Computed values

Ni2Cu7 (P-31m)
functional: HSE06
density of states within about 0.2 eV of the Fermi energy: 0.325 states/eV per atom

Y2PbC (P63/mmc)
functional: MS0
density of states within about 0.2 eV of the Fermi energy: 0.351 states/eV per atom

Fe3Pd (Immm)
functional: PBEsol
density of states within about 0.2 eV of the Fermi energy: 0.819 states/eV per atom
mean Fermi speed: 3.292 10⁵ m/s
spin polarisation of the electronic states near the Fermi level: -58.81 %
maximum atom-resolved spin moment: 2.692 Bohr magnetons

RuSn (P63/mmc)
functional: HSE06
density of states within about 0.2 eV of the Fermi energy: 0.481 states/eV per atom
mean Fermi speed: 6.786 10⁵ m/s

Co2NiAgAl4 (Pmm2), on the lattice of Co2NiCuAl4
functional: PBEsol
density of states within about 0.2 eV of the Fermi energy: 0.434 states/eV per atom
polycrystalline shear modulus in the Voigt-Reuss-Hill approximation: 91.91 GPa
E_Hill: 241.4 GPa
ν (Hill average): 0.313
longitudinal sound speed in the polycrystalline material: 6.984 km s⁻¹
shear sound speed (polycrystalline): 3.641 km s⁻¹

WTiSi2C4 (P3m1)
functional: PBEsol
remark: doubtful: the average over energy may be far from the value at the Fermi level itself, and can even change the other way
density of states within about 0.2 eV of the Fermi energy: 0.292 states/eV per atom

In5PN2Sb2 (C2/m)
functional: PBEsol
density of states within about 0.2 eV of the Fermi energy: 0.300 states/eV per atom
polycrystalline shear modulus in the Voigt-Reuss-Hill approximation: 20.90 GPa
E_Hill: 57.22 GPa
ν (Hill average): 0.369
longitudinal sound speed in the polycrystalline material: 3.720 km s⁻¹
shear sound speed (polycrystalline): 1.695 km s⁻¹

CaPt2GeSi (P4/nmm), (100) surface plane, 12.7 Å film
functional: PBEsol
density of states within about 0.2 eV of the Fermi energy: 0.352 states/eV per atom

Ta2WNbC4 (Cmmm)
functional: OFR2
density of states within about 0.2 eV of the Fermi energy: 0.348 states/eV per atom

Rh5Fe (P4/mmm), at 15 GPa
functional: r2SCAN
remark: not the ground state
density of states within about 0.2 eV of the Fermi energy: 1.111 states/eV per atom
spin polarisation of the electronic states near the Fermi level: 0.44 %
maximum atom-resolved spin moment: 2.880 Bohr magnetons

Mo4Si2CN (P-3m1), on the lattice of Ti4Si2CN
functional: r2SCAN+SOC
density of states within about 0.2 eV of the Fermi energy: 0.843 states/eV per atom

ordered PtSi0.75Ge0.25 (Pm), -3% uniaxial strain along [001]
functional: PBEsol
density of states within about 0.2 eV of the Fermi energy: 0.231 states/eV per atom
total energy per atom referenced to zero strain: 7.813 meV atom⁻¹
axial stress under uniaxial loading (tensile positive): -5.419 GPa